Simulation summary

## TiAu6Sn in C2/m
GGA-PBEsol results
unit cell volume (16 atoms): 282.4 Å³

## LaAuCuGa in R3m
r²SCAN results
unit-cell volume (hexagonal axes, 12 atoms): 253.1 Å³
volume per atom: 21.09 Å³

## aluminium sulfide in Cc
HSE06+D3 results
cell volume V: 412.0 Å³
number of atoms in the cell: 20

## LuHBr2 in P63/mmc
PET-OMAD-S+D3(BJ) (machine-learned potential) results
unit cell volume (Z = 2): 154.0 Å³